Calculated properties

Task: estimate the PET-MAD-S 1.6 (machine-learned potential) result for Lu$_2$In$_4$C$_3$At$_6$ (#12) (remark: doubtful: it includes the strain energy of another functional's geometry).
Answer: energy of mixing from Lu2CAt2 and In2CAt2 in the P-3m1 structure -5.084 meV/atom